Crystal; Symmetry; Case; Method; Remark; Result; experiment
monoclinic Au5Zn2Ga2; C2/m, monoclinic; (100) face, 13.8 Å thin film; HSEsol; -; calculated VBM–CBM gap 0.0 eV; -
monoclinic CsLiCN2; P2/c, monoclinic; Si_N, optimal growth conditions for forming the defect; r2SCAN with HSE06 band edges; further charges may be stable; defect formation energy at mid-gap 4.28 eV; -
orthorhombic SrRu2Ga5; Immm, orthorhombic; -; r2SCAN meta-GGA; -; ρλ product along the least favorable axis 24.4 ×10⁻¹⁶ Ω m²; -
trigonal InAl2PSb2; P3m1, trigonal; -; HSE06 hybrid DFT; doubtful: it includes the strain energy of another functional's geometry; E_form -0.3 eV atom⁻¹; -
orthorhombic FeZr2F11; Ibam, orthorhombic; -; r2SCAN+U shifted to the HSE06 gap; -; "na(589 nm) 1.55; refractive index at 589 nm for light polarized along b 1.58; refractive index along the c axis at 589 nm 1.58"; -
monoclinic Y2Cu2Te3S; Cm, monoclinic; -; DFT (PBEsol); -; "mean S NN distance 2.250 Å; mean Te NN distance 2.587 Å"; -
cubic La4CuIn12; Im-3m, cubic; -; r2SCAN meta-GGA; -; bulk modulus 59 GPa; -
GaAlSb2; P-4m2; temperature: 300, bands: hse06, carriers: electrons, doping: 19; AMSET without the carriers' screening of phonons (r2SCAN's bands fitted to HSE06's, with spin-orbit coupling); -; "relative contribution of polar optical phonons to electron scattering in the pure crystal at 300 K 64 %; 1/τ_POP (electrons, pure crystal, 300 K) 5.1 per ps; AMSET n-type conductivity at 300 K for n = 10¹⁹ cm⁻³ 732 S/cm; n-type Seebeck coefficient S (10¹⁹ cm⁻³, 300 K, AMSET) -259 μV K⁻¹"; -
monoclinic CsBiGeS4; P21/c, monoclinic; -; r2SCANh; -; calculated VBM–CBM gap 2.9 eV; CsBiGeS4 (monoclinic): band gap 2.28 eV
monoclinic MgSiAsP; Cc, monoclinic; -; r2SCAN with spin–orbit coupling; -; r2SCAN Eg w/ SOC 1.52 eV; -
SrThP2S8; P42/mbc; at 600 K; r2SCAN+rVV10; -; "κ_lat (a axis) 0.80 W m-1 K-1; κL,b 0.80 W m-1 K-1; κph ∥ c 1.2 W m-1 K-1"; -
tetragonal PtCu4; I4/m, tetragonal; -; r2SCAN meta-GGA; -; "ε″ (interband, 0.5 eV) 63; ε″ (interband, 0.75 eV) 37; ε″ (interband, 1 eV) 20; ε″ (interband, 1.25 eV) 18; ε″ (interband, 1.5 eV) 17; ε″ (interband, 2 eV) 15"; -
orthorhombic K2CoO3; Cmcm, orthorhombic; -; HSE06 hybrid DFT; -; "maximum absolute local magnetic moment on Co (atomic-sphere integration) 2.12 Bohr magnetons; maximum absolute local magnetic moment on O (atomic-sphere integration) 0.50 Bohr magnetons"; -
orthorhombic ZrTi2Si; Cmcm, orthorhombic; -; r2SCAN meta-GGA; -; "4d-projected local density of states at the Fermi level per eV per zirconium atom 0.76; 3d-projected local density of states at the Fermi level per eV per titanium atom 1.28; 3p-projected local density of states at the Fermi level per eV per silicon atom 0.12"; -
half-Heusler YbPtSb; -; 121Sb Mössbauer spectrum; r2SCAN meta-GGA; -; "isomer shift at Sb nuclei (InSb standard) 1.22 mm/s; Sb Mössbauer quadrupole coupling constant e²qQ 0.04 mm/s; Sb-site Vzz -0.091 ×10²¹ V/m²; η of the EFG at Sb 0.00"; -
tetragonal ZrTiCu; I4mm, tetragonal; -; r2SCAN meta-GGA; -; average interband ε₂ between 800 and 2500 nm 42; -